Task: estimate the DFT (r2SCAN) result for V2NiRh in P4/mmm.
Answer: V 3d projected DOS at the Fermi level (states/eV per V atom) 1.22, Ni 3d projected DOS at the Fermi level (states/eV per Ni atom) 0.48 and Rh 4d projected DOS at the Fermi level (states/eV per Rh atom) 0.34

Q: What does r²SCAN+rVV10 with HSE06 band edges give for S_N in h-boron nitride (remark: The perfect crystal gains by a distortion that a defect or a carrier set off in another calculation, so it is probably unstable at 0 K, and these numbers are for the undistorted form)?
A: The unpaired electron count at charge +1 is 0.00, the unpaired electron count at charge 0 is 1 and the unpaired electron count at charge -1 is 0.00.

Q: What does DFT (r2SCAN) give for CoNiCuAl in F-43m?
A: The G is 74.0 GPa, the tensile modulus is 193 GPa, the Poisson's ratio ν is 0.30, the ρ is 7.53 g/cc, the bulk modulus B is 164 GPa and the AU is 4.2.

Task: estimate the r²SCAN+rVV10 with HSE06 band edges result for cubic Mg2Ge(110) on top of cubic La2O3(110).
Answer: valence-band edge of Mg2Ge above that of La2O3 3.46 eV and conduction-band edge of Mg2Ge above that of La2O3 -1.03 eV

Q: What does DFT (r2SCAN) give for disodium trititanate in P21/m (calculated at 300 K)?
A: The phonon frequency at 90% of cumulative κ_lat (grain size 100 nm) is 511 cm-1.

Q: What does r²SCAN+SOC give for valence-band holes in CaAgBiF6 in P42nm (remark: The holes are so heavy that they may hop rather than move in bands, which the calculation assumes)?
A: The (S²σ/τ)_max at T = 300 K is 8.4 ×10¹⁰ W/(m K² s), the (S²σ/τ)_max at T = 600 K is 6.9 ×10¹⁰ W/(m K² s) and the (S²σ/τ)_max at T = 900 K is 5.3 ×10¹⁰ W/(m K² s).

Experimentally, Zn3(PO4)2 (monoclinic) has a density of 4 g/cm³ (288 K).
Task: estimate the DFT (r2SCAN) result for beta-Zn3(PO4)2 in P21/c.
Answer: E_hull 9 meV atom⁻¹, atomization energy per atom 4.73 eV atom⁻¹ and ρ 4.23 g/cc

Task: estimate the r²SCAN+rVV10 result for Sn5(BF4)F9 in P21/c.
Answer: electron effective mass m* 4.80 m_0

Task: estimate the r²SCAN+rVV10 result for MgBe3Te4 in P-4m2.
Answer: heat of formation -0.56 eV atom⁻¹

Task: estimate the HSE06+SOC result for electrons in M-type LuTaO4 in C2/c.
Answer: (S²σ/τ)_max at T = 300 K 15 ×10¹⁰ W/(m K² s), (S²σ/τ)_max at T = 600 K 28 ×10¹⁰ W/(m K² s) and (S²σ/τ)_max at T = 900 K 34 ×10¹⁰ W/(m K² s)

Q: What does DFT (r2SCAN) give for the Ca2Rh2Ga3Sn(100) surface in Cm (terminated by Ca over Sn)?
A: The E_vac − EF is 2.80 eV.

Q: What does r²SCAN+U give for Sr4FePtO8 in Cmmm?
A: The density of states at the Fermi energy including spin-orbit interaction is 0.49 per eV per atom.

Task: estimate the DFT (r2SCAN) result for TiCuAuAl in F-43m.
Answer: unscreened plasma frequency 4.41 eV, root-mean-square Fermi velocity 5.02 ×10⁵ m/s and electrical resistivity times electron MFP 13.0 ×10⁻¹⁶ Ω m²

Task: estimate the r²SCAN+rVV10 result for RbBaAlTe3 in Cmcm.
Answer: rubidium 4p occupation number per atom 6.0, barycentre of the filled part of the Rb 4p band referenced to the valence band edge Ev -11.03 eV, barium 5p occupation number per atom 6.0, barycentre of the filled part of the Ba 5p band referenced to the valence band edge Ev -12.93 eV, aluminum 3p occupation number per atom 1.9 and tellurium 5s occupation number per atom 1.8

Q: What does r²SCAN+rVV10 with HSE06 band edges give for Fm-3m Rb2TeCl6(110) on Fd-3m Ge(110), fit 2?
A: The valence-band edge of Rb2TeCl6 above that of Ge is -2.28 eV and the conduction-band edge of Rb2TeCl6 above that of Ge is 0.123 eV.

Task: estimate the DFT (r2SCAN) result for dilute B_N in dimolybdenum nitride in I41/amd (remark: with a chemical potential of -1.09 eV for the replaced atom).
Answer: enthalpy of solution from the pure element -0.48 eV